Computed values

We ran r2SCAN with HSE06 band edges on MgSeO4 [Pnma] (remark: only lower bounds) and found that its n type limit below conduction band is 1.30 eV. We ran r2SCAN with HSE06 band edges on BaSi4O9 [P321] (remark: only lower bounds) and found that its n type limit below conduction band is 0.83 eV. When CsLiSO₄ [Pnma] is calculated with r2SCAN with HSE06 band edges (remark: only lower bounds; The perfect crystal gains by a distortion that a defect or a carrier set off in another calculation, so it is probably unstable at 0 K, and these numbers are for the undistorted form), the n type limit below conduction band is 1.95 eV. When Ba₃Si₂As₄ [C2/c] is calculated with r2SCAN+rVV10 with HSE06 band edges, the n type limit below conduction band is -0.46 eV.